Q: What does r2SCAN give for Ti2ScN2 (#71)?
A: The net moment per formula unit is 0.00 μB.

Q: What does r2SCAN+rVV10 give for BaBiTeS2 (P21/c)?
A: The net magnetic moment is 0.00 μB/formula unit.